Simulation summary

Formula & Symmetry & Theory & Result \\
\hline
MnGa2Br6Cl2 & C2/m & r2SCAN+U+rVV10 & conventional cell volume (Z = 2) 651.0 Å³ \\
GaAl3O6 & R3 & MACE-MPA-0+D3(BJ) (machine-learned potential) & volume of the unit cell (hexagonal axes) 266.1 Å³; number of formula units Z 3 \\
Ti3Co2Cu & P4/mmm & r2SCAN & unit cell volume 79.77 Å³; number of formula units Z 1 \\
Nb2PN & P63/mmc & r2SCAN+rVV10 & unit cell volume (8 atoms) 107.0 Å³ \\
BaGa2Se2Te2 & Cccm & rev-vdW-DF2 & unit cell volume 929.3 Å³; number of formula units Z 4; volume per atom 33.19 Å³ \\
LaAg2O4 & I41/a & r2SCAN & unit cell volume 385.4 Å³; number of atoms in the cell 28; volume per atom 13.76 Å³ \\
Al3InN2PAs & P1 & r2SCANh & unit-cell volume 129.0 Å³; number of atoms in the cell 8 \\
ZrSe2S & P21/m & HSE06+D3 & volume of the conventional unit cell (Z = 2) 172.5 Å³; volume per atom 21.56 Å³ \\